First-principles data

According to r2SCAN with HSE06 band edges, a Zr(i) center in triclinic Hf3O8Zr (space group P1, triclinic) (remark: further charges may be stable) has an E_c − ε(3+/4+) of 2.31 eV, an ε(2+/3+) − E_v of 3.63 eV, an E_c − ε(2+/3+) of 2.15 eV, an ε(+/2+) − E_v of 3.70 eV and an E_c − ε(+/2+) of 2.08 eV.

According to r2SCAN with HSE06 band edges, a Mn(Zn) center in rhombohedral ZnInGaO4 (indium gallium zinc oxide) (space group R3m, rhombohedral) has an E_c − ε(2+/3+) of 2.15 eV, an ε(+/2+) − E_v of 1.24 eV, an E_c − ε(+/2+) of 1.77 eV, an ε(0/+) − E_v of 2.54 eV and an E_c − ε(0/+) of 0.47 eV.

At the HSE06 level, a N(O) center in trigonal Ag2BaMgO8V2 (space group P-3, trigonal) (6g (0.09, 0.33, 0.68)) shows an E_c − ε(2+/3+) of 4.04 eV, an ε(0/2+) − E_v of 1.19 eV, an E_c − ε(0/2+) of 3.23 eV, an ε(-/0) − E_v of 1.48 eV and an E_c − ε(-/0) of 2.94 eV.

At the r2SCAN with HSE06 band edges level, a N(O) center in orthorhombic AlGaO4Zn (space group Imma, orthorhombic) (atomic position 8i: 0.23, 0.25, 0.02) shows an E_c − ε(2+/3+) of 4.81 eV, an ε(-/0) − E_v of 2.18 eV and an E_c − ε(-/0) of 2.92 eV.

At the r2SCAN with HSE06 band edges level, an O(N) center in β-niobium oxynitride (remark: further charges may be stable) shows an E_c − ε(0/+) of 0.02 eV.

At the r2SCAN with HSE06 band edges level, a Fe(Zn) center in orthorhombic Ca2O3Zn (space group Cmc21, orthorhombic) (remark: further charges may be stable) shows an E_c − ε(+/2+) of 3.46 eV, an ε(0/+) − E_v of 3.08 eV and an E_c − ε(0/+) of 0.98 eV.

At the r2SCAN with HSE06 band edges level, a Zr(Ga) center in β-gallium(III) oxide (atomic position 4i: 0.34, 0, 0.19) (remark: further charges may be stable) shows an E_c − ε(0/+) of 0.03 eV.

At the r2SCAN with HSE06 band edges level, a Ni(Si) center in orthorhombic barium orthosilicate (space group Pnma, orthorhombic) shows an E_c − ε(+/2+) of 6.13 eV, an ε(0/+) − E_v of 1.20 eV, an E_c − ε(0/+) of 5.22 eV, an ε(-/0) − E_v of 2.19 eV and an E_c − ε(-/0) of 4.23 eV.

At the r2SCAN with HSE06 band edges level, an As(C) center in 4H-silicon carbide (on the 2b lattice site, (x, y, z) = (1/3, 2/3, 0.44)) (remark: further charges may be stable) shows an E_c − ε(0/+) of 0.05 eV. Experimentally, SiC (4H, P63mc) has a defect level below the conduction band of 66.8 meV (for As, donor, hexagonal site).

According to r2SCAN with HSE06 band edges, a V(W) center in rhombohedral La6O12W (space group R-3, rhombohedral) has an E_c − ε(3+/4+) of 4.56 eV, an ε(2+/3+) − E_v of 0.93 eV, an E_c − ε(2+/3+) of 3.64 eV, an ε(-/2+) − E_v of 1.52 eV and an E_c − ε(-/2+) of 3.05 eV.

According to r2SCAN with HSE06 band edges, a Cu(i) center in rhombohedral Y2(CN2)3 (yttrium carbodiimide) (space group R-3c, rhombohedral) (remark: further charges may be stable) has an E_c − ε(+/2+) of 4.92 eV, an ε(-/+) − E_v of 3.76 eV and an E_c − ε(-/+) of 1.47 eV.

According to r2SCAN with HSE06 band edges, a Li(i) center in bixbyite indium(III) oxide has an E_c − ε(0/+) of 0.03 eV.

At the r2SCAN with HSE06 band edges level, Zr on Ba's site in tetragonal BaTiO3 (space group P4mm) (remark: further charges may be stable; By its imaginary polar vibration the perfect crystal would distort at 0 K, and these numbers are for the undistorted form) shows an E_c − ε(+/2+) of 0.00 eV and an E_c − ε(0/+) of 0.00 eV.

At the r2SCAN with HSE06 band edges level, an Au(i) center in AlN (aluminum nitride) (remark: further charges may be stable) shows an E_c − ε(-/+) of 1.39 eV.

At the HSE06 level, N on O's site in Mg2CdO3 (space group P-3m1) (site 2d at 1/3 2/3 0.81) shows an E_c − ε(+/3+) of 3.18 eV, an ε(0/+) − E_v of 0.96 eV, an E_c − ε(0/+) of 2.68 eV, an ε(-/0) − E_v of 1.79 eV and an E_c − ε(-/0) of 1.86 eV.